We ran r2SCAN+rVV10 on amorphous Ta2O5-La2O3 (molar ratio 75:25) (remark: a learned potential made the glass) and found that its phonon entropy Sph (T = 300 K) is 2.56 k_B per atom and its energy of zero-point motion is 68.1 meV per atom.

When Ca1 Zn3 [No. 62] is calculated with r2SCAN meta-GGA, the energy above the ground-state hull is 25 meV per atom, the cohesive energy is 1.89 eV atom⁻¹, the total DOS at the Fermi energy is 0.42 per eV per atom, the bare Sommerfeld coefficient is 3.92 mJ/(mol K²) and the crystal density is 5.22 g/cm3.

When cubic BaNbO3 (-2% biaxial strain in the (110) plane) is calculated with PBEsol+DMFT, the Sommerfeld constant is 4.270 mJ/(mol K²).

We ran a learned potential, harmonic, on a structure that the potential relaxed and DFT didn't on Al2Ti5N3 [R-3m] and found that its ω_upper/ω_lower of the lowest phonon gap (MLIP, 1 if none) is 1.38, its zero-point vibrational energy (ZPVE) from a machine-learning interatomic potential is 67.3 meV per atom and its harmonic lattice entropy at 298 K from ML force field phonons is 167 J/(mol K).

When ordered Hf0.5Zr0.5Co2 [No. 216] is calculated with r2SCAN meta-GGA, the energy above the ground-state hull is 37 meV per atom, the cohesive energy is 5.40 eV atom⁻¹, the total DOS at the Fermi energy is 0.51 per eV per atom, the bare Sommerfeld coefficient is 3.63 mJ/(mol K²), the crystal density is 10.14 g/cm3 and the SOC-corrected formation energy is -0.247 eV atom⁻¹.

We ran PBEsol+DMFT on ZrTaNb2Ge2 [P4mm] and found that its Sommerfeld constant is 6.750 mJ/(mol K²).

When CaF2-type cobalt disilicide (CoSi2) is calculated with PET-OMAD-S (machine-learned potential), the average linear CTE at 300 K is 6.309 ppm/K, the Grüneisen coefficient at a temperature of 300 K is 1.317, the Cp(300 K) is 63.69 J/(mol K) and the entropy at 298.15 K is 59.37 J/(mol K). In experiments on CoSi2 (Fm-3m), the linear thermal expansion coefficient is 10.14 10⁻⁶/K, the heat capacity is 65.47 J/(mol K) (298.15 K) and the standard entropy is 15.3 cal/(mol K) (CaF2 type, 298 K).

We ran r2SCAN meta-GGA on N4 Np1 U2 Zr1 [No. 10] and found that its energy above the ground-state hull is 8 meV per atom, its cohesive energy is 6.68 eV atom⁻¹, its total DOS at the Fermi energy is 0.57 per eV per atom, its bare Sommerfeld coefficient is 10.72 mJ/(mol K²), its crystal density is 12.68 g/cm3 and its SOC-corrected formation energy is -1.682 eV atom⁻¹.

We ran r2SCAN+rVV10 on Ag2 Cd1 Ge1 Se2 Te2 [No. 5] and found that its constant-volume heat capacity at 50 K is 96.8 J/(mol K), its constant-volume heat capacity at 100 K is 152.8 J/(mol K), its constant-volume heat capacity at 200 K is 184.8 J/(mol K), its constant-volume heat capacity at 298 K is 192.8 J/(mol K), its constant-volume heat capacity at 600 K is 197.6 J/(mol K) and its constant-volume heat capacity at 1000 K is 199.2 J/(mol K).

When the (10-10) surface of Rh7Co2 [P-31m] (7.9 Å film) is calculated with PBEsol+DMFT (remark: not the ground state), the Sommerfeld constant is 92.79 mJ/(mol K²).

We ran r2SCAN meta-GGA on ZrPdAl2 [Pnma] and found that its energy above the ground-state hull is 50 meV per atom, its cohesive energy is 4.99 eV atom⁻¹, its total DOS at the Fermi energy is 0.16 per eV per atom, its bare Sommerfeld coefficient is 1.52 mJ/(mol K²) and its crystal density is 6.17 g/cm3.

When Al6 Ru1 W5 [No. 71] is calculated with PBEsol+DMFT, the Sommerfeld constant is 21.00 mJ/(mol K²).